In3AlP4 (P-43m), P vacancy by DD-RSH-CAM (remark: further charges may be stable) → charge-state transition level (+/3+) referenced to the VBM 0.32 eV, charge-state transition level (+/3+) under the CBM 1.76 eV, charge-state transition level (-/+) referenced to the VBM 1.37 eV, charge-state transition level (-/+) under the CBM 0.70 eV
orthorhombic NiGeP (Pmn21, orthorhombic) by DFT-r2SCAN → phosphorus 3p occupation number per atom 3.5, band center ε_3p − EF of occupied P states -4.14 eV